Simulation summary

r²SCAN predicts that the CaCo2H6La(110) surface (Fm-3m, No. 225) has a WF of 3.19 eV.
HSE06 predicts that C15 TaV2 (Fd-3m) (-3% uniaxial strain along [110], other dimensions held) has a lowest zone-centre optic mode frequency (negative when imaginary) of 123.8 cm^-1.
r2SCAN+rVV10 predicts that AgBiS4Sb (Imma, No. 74) has a Bader volume averaged over Ag sites of 22.8 Å³, a Bader volume averaged over Bi sites of 21.7 Å³, a Bader volume averaged over Sb sites of 18.1 Å³ and a Bader volume averaged over S sites of 27.5 Å³.
r²SCAN gives the (011) surface of Ti3NiIr2GaAl2 (Amm2) (ending in TiNiAl over Al and, on the other side, ending in Ga over Ir) a mean specific surface energy of 2.36 J m-2 and an average isotropic surface stress (positive = tensile) of 2.3 N/m.
r2SCAN shifted to the HSE06 gap + spin-orbit coupling predicts that Ca2Cl8GePb (P2/m, No. 10) has a refractive index at 589 nm in a direction 44° from the a axis of 1.95, a 589 nm refractive index for polarization 44° off the c-axis of 1.97 and a refractive index n_b at 589 nm of 2.00.
r²SCAN predicts that Al5Ca4Si6 (Cmc2_1, No. 36) has a ħω_p of 2.61 eV, an RMS Fermi velocity of 5.17 ×10⁵ m/s, a ρ_0 × λ of 43.9 ×10⁻¹⁶ Ω m², a minimum plasma frequency of 1.45 eV, a largest principal plasma frequency of 3.98 eV and a resistivity × MFP along the best axis of 22.6 ×10⁻¹⁶ Ω m².
r²SCAN gives the Fe7W6 mu phase(01-12) surface (W2Fe2-terminated, with Fe beneath) a mean of the two principal surface stresses (tension positive) of 1.8 N/m.
GGA-PBEsol predicts that B4N2PAs (P3m1) (at 12 GPa) has an average DOS within approximately ±0.2 eV of the Fermi level of 0.088 states/eV per atom.
r²SCAN predicts that ordered YbIn1.5Ga0.5 (P3m1, No. 156) has an electric field gradient V_zz at Ga of 1.91 ×10²¹ V/m², an asymmetry parameter η of the Ga EFG tensor of 0.00, a Ga NQCC (absolute value) of 7.88 MHz and a highest zero-field quadrupole resonance frequency of the Ga nuclei of 3.94 MHz.
HSE06 gives the Au2InMg4(10-11) surface (R-3m, No. 166) (4.0 Å thick film) a computed energy band gap of 0.00 eV.
HSE06 gives ordered ZrTa0.5Nb0.5Ge (P-4m2, No. 115) a lowest zone-centre optic mode frequency (negative when imaginary) of 120.1 cm^-1.
r²SCAN gives Zr3TaGa2N2 (P3m1) a formation energy from the elements of -1.10 eV/atom.